Calculated properties

We ran PBEsol+DMFT on VPd₃ intermetallic (space group Pm3̄m) ((111) plane strained biaxially by +2.4%, remaining dimensions unchanged) (remark: not the ground state) and found that its electronic heat capacity coefficient γ is 82.96 mJ/(mol K²).

When gallium vanadate (GaVO₄) (space group Cmcm) (element: Ga) is calculated with r²SCAN, harmonic, at constant volume, the harmonic heat capacity at 298 K by r2SCAN is 106.8 J/(mol K).

When CoCu₂ intermetallic (space group P3̄m1) is calculated with PBEsol+DMFT, the electronic heat capacity coefficient γ is 26.382 mJ/(mol K²).

When Sc₃NiSi₃ (scandium nickel silicide) (space group C2/m) (temperature: 300) is calculated with PET-MAD, anharmonic (SCPH), at 300 K, on a structure that the potential relaxed and DFT didn't, the volume at 300 K by SCPH in a learned potential is 16.89 Å³ per atom and the vibrational entropy at 300 K by SCPH in a learned potential is 174.3 J/(mol K).

We ran r²SCAN on BaMg₂Ag₄ intermetallic (space group I4/mmm) and found that its energy above hull is 38 meV/atom, its cohesive energy is 2.63 eV/atom, its states at Fermi level is 0.32 per eV per atom, its unenhanced Sommerfeld coefficient is 5.18 mJ/(mol K²) and its density is 6.53 g/cm³.

When Ti₃Cr₂Ge₃ (titanium chromium germanide) (space group P6₃/mcm) is calculated with r²SCAN, the energy above hull is 30 meV/atom, the cohesive energy is 4.56 eV/atom, the states at Fermi level is 0.87 per eV per atom, the unenhanced Sommerfeld coefficient is 16.40 mJ/(mol K²) and the density is 6.40 g/cm³.

When Ni₄GaSn intermetallic (space group Pmc2₁) is calculated with r²SCAN, the energy above hull is 61 meV/atom, the cohesive energy is 4.32 eV/atom, the states at Fermi level is 0.34 per eV per atom, the unenhanced Sommerfeld coefficient is 4.80 mJ/(mol K²), the density is 9.37 g/cm³ and the formation energy with spin-orbit coupling is -0.203 eV/atom.

When SrMn₄Sb₁₂ (strontium manganese antimonide) (space group Im3̄) is calculated with r²SCAN, the energy above hull is 68 meV/atom, the cohesive energy is 2.86 eV/atom, the states at Fermi level is 0.42 per eV per atom, the unenhanced Sommerfeld coefficient is 16.8 mJ/(mol K²), the density is 6.57 g/cm³ and the formation energy with spin-orbit coupling is -0.193 eV/atom.

We ran PBEsol+DMFT on Pt₇Ni₄ intermetallic (space group P1̄) and found that its electronic heat capacity coefficient γ is 82.26 mJ/(mol K²).

We ran PBEsol+DMFT on NiTeSe (space group P3m1) (on the lattice of PdTeSe) and found that its electronic heat capacity coefficient γ is 3.948 mJ/(mol K²).

When Sr₂Rh₁₂Si₇ (strontium rhodium silicide) (space group P6̄) is calculated with r²SCAN, the energy above hull is 0.0 meV/atom, the cohesive energy is 5.71 eV/atom, the states at Fermi level is 0.48 per eV per atom, the unenhanced Sommerfeld coefficient is 23.5 mJ/(mol K²) and the density is 8.43 g/cm³.

We ran r²SCAN on C15 ZrZn₂ and found that its energy above hull is 0.0 meV/atom, its cohesive energy is 3.25 eV/atom, its states at Fermi level is 0.44 per eV per atom, its unenhanced Sommerfeld coefficient is 3.09 mJ/(mol K²) and its density is 7.41 g/cm³. As measured, it has a Sommerfeld coefficient of 38.1 mJ/(mol K²) (cubic Laves, MgCu2 type, zero magnetic field, low-temperature heat capacity) and a density of 7.16 g/cm³ (cubic).